DFT results

Crystal; Space group; Theory; Remark; Result
β-SnSe; -; HSE06 with spin–orbit coupling; -; "undoped conductivity over relaxation time (300 K) 0.00029 ×10¹⁸ per Ω m s; undoped conductivity over relaxation time (600 K) 0.065 ×10¹⁸ per Ω m s; undoped conductivity over relaxation time (900 K) 0.55 ×10¹⁸ per Ω m s"
corundum-type In2S3; -; r2SCAN with spin–orbit coupling; The undoped crystal's own electrons and holes change the coefficient by 10 μV/K or more up to 10¹⁸ per cm³ at 900 K, and the second set's often at heavier doping and lower temperature too. Those values hang on the gap, and on giving electrons and holes the same relaxation time. r2SCAN usually makes a gap too narrow. HSE06 gives these bands a gap of 1.40 eV; "undoped conductivity over relaxation time (a, 600 K) 0.00053 ×10¹⁸ per Ω m s; undoped conductivity over relaxation time (a, 900 K) 0.026 ×10¹⁸ per Ω m s; undoped conductivity over relaxation time (c, 600 K) 0.00054 ×10¹⁸ per Ω m s; undoped conductivity over relaxation time (c, 900 K) 0.027 ×10¹⁸ per Ω m s"
monoclinic ordered AuTe0.5S0.5; Cm, monoclinic; HSE06 with spin–orbit coupling; -; "undoped conductivity over relaxation time (best conducting, 300 K) 7.7 ×10¹⁸ per Ω m s; undoped conductivity over relaxation time (best conducting, 600 K) 13 ×10¹⁸ per Ω m s; undoped conductivity over relaxation time (best conducting, 900 K) 21 ×10¹⁸ per Ω m s; undoped conductivity over relaxation time (second, 300 K) 6.5 ×10¹⁸ per Ω m s; undoped conductivity over relaxation time (second, 600 K) 12 ×10¹⁸ per Ω m s; undoped conductivity over relaxation time (second, 900 K) 19 ×10¹⁸ per Ω m s"
tetragonal Cd4TeSe2S; I-42m, tetragonal; r2SCAN with spin–orbit coupling; The undoped crystal's own electrons and holes change the coefficient by 10 μV/K or more up to 10¹⁸ per cm³ at 900 K, and the second set's often at heavier doping and lower temperature too. Those values hang on the gap, and on giving electrons and holes the same relaxation time. r2SCAN usually makes a gap too narrow. HSE06 gives these bands a gap of 1.43 eV; "undoped conductivity over relaxation time (600 K) 0.00019 ×10¹⁸ per Ω m s; undoped conductivity over relaxation time (900 K) 0.0099 ×10¹⁸ per Ω m s"
monoclinic In6S7; P21/m, monoclinic; r2SCAN with spin–orbit coupling; The undoped crystal's own electrons and holes change the coefficient by 10 μV/K or more up to 10¹⁸ per cm³ at 600 K and up to 10¹⁹ at 900 K, and the second set's often at heavier doping and lower temperature too. Those values, of which some even have their sign reversed, hang on the gap, and on giving electrons and holes the same relaxation time. r2SCAN usually makes a gap too narrow. HSE06 gives these bands a gap of 0.81 eV; "undoped conductivity over relaxation time (300 K) 0.00014 ×10¹⁸ per Ω m s; undoped conductivity over relaxation time (600 K) 0.037 ×10¹⁸ per Ω m s; undoped conductivity over relaxation time (900 K) 0.31 ×10¹⁸ per Ω m s"
hexagonal CuSrSb; P63/mmc, hexagonal; r2SCAN with spin–orbit coupling; The undoped crystal's own electrons and holes change the coefficient by 10 μV/K or more up to 10¹⁹ per cm³ at 300 K, up to 10¹⁹ at 600 K and up to 10²⁰ at 900 K, and the second set's often at heavier doping and lower temperature too. Those values hang on the overlap, and on giving electrons and holes the same relaxation time. r2SCAN can close a real gap. HSE06 gives these bands a gap of 0.23 eV; "undoped conductivity over relaxation time (300 K) 3.0 ×10¹⁸ per Ω m s; undoped conductivity over relaxation time (600 K) 6.2 ×10¹⁸ per Ω m s; undoped conductivity over relaxation time (900 K) 11 ×10¹⁸ per Ω m s"
hexagonal PrLiGe; P-62m, hexagonal; HSE06 hybrid DFT; -; "undoped conductivity over relaxation time (a, 600 K) 3.4 ×10¹⁸ per Ω m s; undoped conductivity over relaxation time (a, 900 K) 5.3 ×10¹⁸ per Ω m s; undoped conductivity over relaxation time (c, 600 K) 21 ×10¹⁸ per Ω m s; undoped conductivity over relaxation time (c, 900 K) 33 ×10¹⁸ per Ω m s"
tetragonal Sn3SrTe4; P4/mmm, tetragonal; HSE06 with spin–orbit coupling; -; "undoped conductivity over relaxation time (300 K) 0.0024 ×10¹⁸ per Ω m s; undoped conductivity over relaxation time (600 K) 0.15 ×10¹⁸ per Ω m s; undoped conductivity over relaxation time (900 K) 0.89 ×10¹⁸ per Ω m s"
BaAgScS3; P21/m; r2SCAN with spin–orbit coupling; The undoped crystal's own electrons and holes change the coefficient by 10 μV/K or more up to 10¹⁸ per cm³ at 900 K, and the second set's often at heavier doping and lower temperature too. Those values hang on the gap, and on giving electrons and holes the same relaxation time. r2SCAN usually makes a gap too narrow. HSE06 gives these bands a gap of 1.66 eV; "undoped conductivity over relaxation time (600 K) 0.00021 ×10¹⁸ per Ω m s; undoped conductivity over relaxation time (900 K) 0.011 ×10¹⁸ per Ω m s"
CdZnTeSe; I212121; HSE06 with spin–orbit coupling; -; undoped conductivity over relaxation time (900 K) 0.00057 ×10¹⁸ per Ω m s
monoclinic Y4N2Te2Se; C2/m, monoclinic; r2SCAN with spin–orbit coupling; The undoped crystal's own electrons and holes change the coefficient by 10 μV/K or more up to 10¹⁸ per cm³ at 600 K and up to 10¹⁹ at 900 K, and the second set's often at heavier doping and lower temperature too. Those values hang on the gap, and on giving electrons and holes the same relaxation time. r2SCAN usually makes a gap too narrow. HSE06 gives these bands a gap of 1.05 eV; "undoped conductivity over relaxation time (600 K) 0.011 ×10¹⁸ per Ω m s; undoped conductivity over relaxation time (900 K) 0.18 ×10¹⁸ per Ω m s"
La5O2NS4; C2/m; r2SCAN with spin–orbit coupling; -; undoped conductivity over relaxation time (900 K) 0.00014 ×10¹⁸ per Ω m s
monoclinic Ga2Ag2Te3Se; C2, monoclinic; HSE06 with spin–orbit coupling; -; "undoped conductivity over relaxation time (best conducting, 600 K) 5.2e-05 ×10¹⁸ per Ω m s; undoped conductivity over relaxation time (best conducting, 900 K) 0.0037 ×10¹⁸ per Ω m s; undoped conductivity over relaxation time (second, 600 K) 4.7e-05 ×10¹⁸ per Ω m s; undoped conductivity over relaxation time (second, 900 K) 0.0034 ×10¹⁸ per Ω m s; undoped conductivity over relaxation time (third, 600 K) 4.4e-05 ×10¹⁸ per Ω m s; undoped conductivity over relaxation time (third, 900 K) 0.0032 ×10¹⁸ per Ω m s"
hexagonal BiNa3; P63/mmc, hexagonal; r2SCAN with spin–orbit coupling; The undoped crystal's own electrons and holes change the coefficient by 10 μV/K or more up to 10¹⁹ per cm³ at 300 K, up to 10²⁰ at 600 K and up to 10²⁰ at 900 K, and the second set's often at heavier doping and lower temperature too. Those values, of which some even have their sign reversed, hang on the gap, and on giving electrons and holes the same relaxation time. r2SCAN can close a real gap; "undoped conductivity over relaxation time (300 K) 0.63 ×10¹⁸ per Ω m s; undoped conductivity over relaxation time (600 K) 1.6 ×10¹⁸ per Ω m s; undoped conductivity over relaxation time (900 K) 3.0 ×10¹⁸ per Ω m s"
monoclinic CuSrSbOSe2; P21/m, monoclinic; r2SCAN with spin–orbit coupling; The undoped crystal's own electrons and holes change the coefficient by 10 μV/K or more up to 10¹⁸ per cm³ at 900 K, and the second set's often at heavier doping and lower temperature too. Those values hang on the gap, and on giving electrons and holes the same relaxation time. r2SCAN usually makes a gap too narrow. HSE06 gives these bands a gap of 1.78 eV; "undoped conductivity over relaxation time (best conducting, 600 K) 0.00040 ×10¹⁸ per Ω m s; undoped conductivity over relaxation time (best conducting, 900 K) 0.031 ×10¹⁸ per Ω m s; undoped conductivity over relaxation time (second, 600 K) 5.9e-05 ×10¹⁸ per Ω m s; undoped conductivity over relaxation time (second, 900 K) 0.0044 ×10¹⁸ per Ω m s; undoped conductivity over relaxation time (third, 600 K) 7.8e-06 ×10¹⁸ per Ω m s"
orthorhombic SnAg2TeSe2; Cmc21, orthorhombic; r2SCAN with spin–orbit coupling; The undoped crystal's own electrons and holes change the coefficient by 10 μV/K or more up to 10¹⁸ per cm³ at 300 K, up to 10¹⁹ at 600 K and up to 10²⁰ at 900 K, and the second set's often at heavier doping and lower temperature too. Those values, of which some even have their sign reversed, hang on the gap, and on giving electrons and holes the same relaxation time. r2SCAN usually makes a gap too narrow. HSE06 gives these bands a gap of 0.63 eV; "undoped conductivity over relaxation time (300 K) 0.032 ×10¹⁸ per Ω m s; undoped conductivity over relaxation time (600 K) 0.43 ×10¹⁸ per Ω m s; undoped conductivity over relaxation time (900 K) 1.2 ×10¹⁸ per Ω m s"